Computed values

r2SCAN+rVV10 run on orthorhombic CuZn2GaO4 [Pmn21], partner: Pt(111) finished: work of adhesion to Pt(111) by r2SCAN+rVV10 = 1.65 J/m², wetting ratio with Pt(111) by r2SCAN+rVV10 = 0.39, energy of the interface with Pt(111) by r2SCAN+rVV10 = 1.41 J/m²